Computed values

Task: estimate the hybrid DFT (HSE06) result for C vacancy in Al3BC3 (space group P63cm) (site 6c at 0.33 0 0.02) (remark: further charges may be stable).
Answer: ε(+1/+2) − Ev 1.31 eV, ε(0/+1) − Ev 1.73 eV, Ec − ε(0/+1) 0.85 eV, ε(-1/0) − Ev 2.49 eV and Ec − ε(-1/0) 0.08 eV

Q: What does hybrid DFT (HSE06) give for a Mg_Ge center in α-quartz germanium dioxide (space group P3_121, #152) (remark: the host may rearrange around Mg_Ge(0); the host may rearrange around Mg_Ge(+1))?
A: The ε(0/+1) − Ev is 0.72 eV and the Ec − ε(0/+1) is 4.74 eV.

Task: estimate the r²SCAN with HSE06 band edges result for a S_P center in orthorhombic trilithium heptaphosphide (space group P2_12_12_1, #19) (crystallographic site 4a located at 0.03, 0.93, 0.23) (remark: further charges may be stable).
Answer: ε(-1/+1) − Ev 1.47 eV and Ec − ε(-1/+1) 1.07 eV

Q: What does hybrid DFT (HSE06) give for an As_Ge center in cubic NbRhGe (space group F-43m, #216) (remark: further charges may be stable)?
A: The ε(0/+1) − Ev is 1.34 eV and the Ec − ε(0/+1) is 0.00 eV.